Calculated properties

1. cupric fluoborate (space group C2/m, no. 12): r2SCAN+rVV10 V/N 11.2 Å^3/atom
2. Ca2GeZn2 (space group C2/m, no. 12): DFT (r2SCAN) V/N 22.9 Å^3/atom
3. SiSe (space group Cmc21), at 600 K: r2SCAN+rVV10 κ_ph 4.7 W/m·K, monoisotopic lattice thermal conductivity 4.8 W/m·K, κ_ph with boundary scattering for 100 nm grains 3.7 W/m·K, thermal diffusivity due to phonons 2.9 mm²/s, isochoric heat capacity per unit volume 1.63 MJ/(m³ K), heat-capacity-weighted anharmonic linewidth (% of frequency) 3.2
4. ordered TiIn0.8Al0.2 (space group P4/mmm, no. 123): DFT (r2SCAN) G 61.4 GPa, Young's modulus 153 GPa, Poisson coefficient 0.25, mass density 6.50 g cm⁻³, bulk modulus 100 GPa, elastic anisotropy (universal index) 0.47
5. HfMnRu2 (space group P4/mmm): DFT (r2SCAN) Bader partial charge averaged over Hf sites 1.59 e, Bader partial charge averaged over Mn sites 0.62 e, Bader partial charge averaged over Ru sites -1.11 e
6. AgGa5In (space group P4/mmm, no. 123): HISS+SOC calculated VBM–CBM gap 0.00 eV
7. Ag2BeGeSeTe3 (space group P1, no. 1), -1.5% biaxial strain in the (001) plane: DFT (PBEsol) frequency of the lowest Γ-point optical mode (negative values denote imaginary frequencies) 28.08 cm-1
8. HfLaP2 (space group R-3m, no. 166): AM05 bulk modulus B_0 111 GPa
9. CaPd3Sb2 (space group C2/m, no. 12): DFT (r2SCAN) avg. Bader vol. (Ca) 13.8 Å3, avg. Bader vol. (Pd) 19.9 Å3, avg. Bader vol. (Sb) 23.9 Å3
10. BaSrZnIn (space group F-43m): DFT (r2SCAN) real part of the dielectric function at 633 nm -6.0, ε″(633 nm) 16
11. O6PtSeZn (space group P-31c, no. 163): r2SCAN+rVV10 E_f -0.89 eV atom⁻¹
12. tetragonal barium metatitanate, Fe_Ti: hybrid DFT (HSE06) (remark: By its imaginary polar vibration the perfect crystal would distort at 0 K, and these numbers are for the undistorted form) ZPL for capture of a valence-band hole (initial charge state -2) 2.45 eV, structural relaxation energy after a defect of charge -2 captures a hole 0.90 eV, average phonon energy for hole capture in charge state -2 78 meV, lower bound on the HR factor for hole capture at charge -2 11.5, crossing-point barrier for nonradiative multiphonon hole capture by the center in charge state -2 0.67 eV, vertical emission energy for radiative hole capture by the -2 state 1.55 eV
13. Bi3Ga5O12 (space group Ia-3d), Ga on Bi's site: r2SCAN with HSE06 band edges (remark: further charges may be stable) emission linewidth at 300 K for hole capture by the -2 charge state 0.72 eV
14. GaO2Tl (space group Ima2, no. 46): DFT (r2SCAN) hole effective mass along a 0.99 m₀, hole effective mass along the c axis 1.6 m₀, b-axis hole mass m_h,b 4.9 m₀
15. (101) Hf2NiRuSb2 surface (space group I-42d, no. 122), outermost layer Ni, subsurface HfSb and Ni, from the bulk band edges: DFT (r2SCAN) surface electron affinity χ 3.46 eV
16. CsMgNaSe2 (space group I-4m2, no. 119): optB88-vdW V/N 30.2 Å^3/atom